First-principles data

TiGe (P6₃/mmc) was studied in PBE, where its unit cell volume (Z = 2) equals 86.68 Å³ and its volume per atom equals 21.67 Å³. W₂IrPt (P4/mmm) was studied in SOGGA, where its unit cell volume (Z = 1) equals 59.07 Å³. In₁₁Sn (P6/mmm) was studied in r2SCAN, where its volume of the conventional unit cell (Z = 1) equals 319.4 Å³. SrCaBi3 (Pnna) was studied in r²SCAN+rVV10, where its conventional cell volume (Z = 4) equals 664.2 Å³ and its volume per atom equals 33.21 Å³. MgO was studied in PBEsol+D3(BJ), where its unit cell volume equals 74.06 Å³, its number of atoms in the cell equals 8 and its volume per atom equals 9.258 Å³. Within r²SCAN+rVV10, Ca₄As₂S (I-42d) is found to have a unit cell volume of 678.4 Å³, a number of formula units Z of 4 and a volume per atom of 24.23 Å³. Hg3Se2S (C2) was studied in r²SCAN+rVV10, where its cell volume (12 atoms) equals 304.8 Å³ and its volume per atom equals 25.40 Å³. Within HSE06+D3(BJ), Sb₂Te₃Se₂ (Cm) is found to have a unit cell volume (Z = 2) of 427.3 Å³. GaAlSb₂ (P6₃mc) was studied in rev-vdW-DF2, where its volume of the conventional unit cell equals 224.5 Å³, its number of formula units Z equals 2 and its volume per atom equals 28.06 Å³. elpasolite K₂LiAlF₆ was studied in PBE, where its cell volume V equals 509.2 Å³ and its number of formula units Z equals 4. Within r2SCAN, B19 MoIr is found to have a cell volume V of 59.17 Å³ and a number of formula units Z of 2. Rb₄CoNi₃F₁₂ (R-3m) was studied in PBE+U, where its unit cell volume (hexagonal axes, Z = 3) equals 913.2 Å³. PrSmO3 (P3m1) was studied in SevenNet-l3i5 (machine-learned potential), where its volume of the conventional unit cell equals 77.89 Å³ and its number of formula units Z equals 1. NbWSeS3 (Pm) was studied in r²SCAN+D4, where its volume of the unit cell equals 117.5 Å³ and its number of atoms in the cell equals 6. Within PET-OMAD-S (machine-learned potential), V (Im-3m) is found to have a conventional cell volume (2 atoms) of 25.88 Å³. Within PBEsol, HfW2GeO8 (Immm) is found to have a unit-cell volume of 263.6 Å³ and a number of atoms in the cell of 24. Within r²SCAN+rVV10, Li3InCl6 (Fmmm) is found to have a cell volume V (80 atoms) of 1642 Å³. Li₂ZnAl₂S₅ (P2₁) was studied in r²SCANh, where its unit cell volume equals 788.8 Å³ and its number of atoms in the cell equals 40. Within MACE-MPA-0 (machine-learned potential), Sr₂ZrRuO₆ (P4/mbm) is found to have a volume of the unit cell (Z = 2) of 269.1 Å³. Within LDA, half-Heusler TiCoSb is found to have a volume of the unit cell (12 atoms) of 191.2 Å³. LuB₃O₆ (Ibam) was studied in r2SCAN, where its unit cell volume equals 381.2 Å³, its number of atoms in the cell equals 40 and its volume per atom equals 9.530 Å³. Within r²SCAN+D3(BJ)-ATM, MgY₃C (Pm-3m) is found to have a cell volume of 123.2 Å³ and a number of atoms in the cell of 5. Within r²SCAN+rVV10, Ti₃Te₇ (R-3m) is found to have a cell volume (hexagonal axes, 30 atoms) of 839.4 Å³. Within r²SCAN+rVV10, Sc₃InAl₂N₆ (C2) is found to have a conventional cell volume of 253.7 Å³ and a number of formula units Z of 2.